r2SCAN predicts that a neutral Hg vacancy in wurtzite-stannite Cu2HgGeS4 (Pmn21) (Hg-rich) has a formation energy of 0.70 eV.
HSE06 with spin–orbit coupling predicts that p-type conduction in LaAgSeS (R3̄m) has a Seebeck coefficient at 300 K (doping 1e+18 per cm³) of 661 μV/K, a Seebeck coefficient at 300 K (doping 1e+19 per cm³) of 462 μV/K, a Seebeck coefficient at 300 K (doping 1e+20 per cm³) of 265 μV/K and a Seebeck coefficient at 300 K (doping 1e+21 per cm³) of 78 μV/K.
r2SCAN predicts that TiTaB₄ (I4̄m2) has a mean Bader charge (Ti) of 1.52 e, a mean Bader charge (Ta) of 1.58 e and a mean Bader charge (B) of -0.78 e.
optB86b-vdW predicts that In₂Se₃ (Cmc2₁) has a magnetic moment of 0.00 μB/atom.
r²SCAN, against HSE06's band edges gives an interstitial Cu atom in o-HfO₂ (Pca2₁) a defect's donor level, below the conduction-band bottom of 1.48 eV, a defect's acceptor level, above the valence-band top of 4.60 eV and a defect's deepest level, from the nearer band edge of 1.96 eV.
r2SCAN gives Zr₂TiO₆ (P4₂/mnm) a nearest neighbours (Ti–O) of 1.97 Å and a nearest neighbours (Zr–O) of 2.10 Å.
r2SCAN predicts that Cu2PdAlSe4 (I-42m) has a resistivity times mean free path along worst axis of 24.7 ×10⁻¹⁶ Ω m².
r²SCAN+rVV10 predicts that ScAl₃(111) (Pm3̄m) on top of NiTe₂(0001) (P3̄m1) has a work of separation of 1.24 J/m², a shortest distance across of 2.75 Å and a contact potential of -0.315 eV.
r2SCAN gives Ce₂Ni₁₂As₇ (P6̄) a formation energy of -0.54 eV/atom.
r²SCAN+rVV10 predicts that RbKBeBr₄ (P2₁/m) has a field gradient Vzz (Rb) of 1.17 ×10²¹ V/m², a field gradient's asymmetry (Rb) of 0.04, a quadrupole coupling size (Rb) of 3.76 MHz, a highest NQR line (Rb) of 1.88 MHz, a field gradient Vzz (K) of -1.13 ×10²¹ V/m² and a field gradient's asymmetry (K) of 0.85.
r²SCAN+rVV10 gives Ca₄CeTh₃As₈ (R3̄m) a mean Bader charge (Ca) of 1.45 e, a mean Bader charge (Ce) of 1.68 e, a mean Bader charge (Th) of 2.01 e and a mean Bader charge (As) of -1.69 e.
PET-OMat-S (machine-learned potential) gives 1T-PtTe₂ (+1% uniaxial strain along [11-20]) a lowest optical phonon at the zone centre (negative if imaginary) of 106.5 cm⁻¹.
r²SCAN shifted to the HSE06 gap gives CsPaGeO5 (C2/c) a refractive index at long wavelengths of 1.83, an electronic permittivity of 3.33, a refractive index at 589 nm of 1.85, a birefringence at long wavelengths of 0.051, a birefringence at 589 nm of 0.053 and a Abbe number of 40.
r2SCAN predicts that SrZrZn₄ (P6/mmm) has a nearest neighbours (Zn–Zn) of 2.53 Å, a nearest neighbours (Zr–Zn) of 2.89 Å and a nearest neighbours (Sr–Zn) of 3.45 Å.
r²SCAN with spin–orbit coupling gives CaGaSnH (P3m1) a valence spin splitting of 0.00 meV and a conduction spin splitting of 15 meV.
r2SCAN gives the (100) Rh₂PdSn surface (I4/mmm) (6.1 Å film) a work function of 4.76 eV.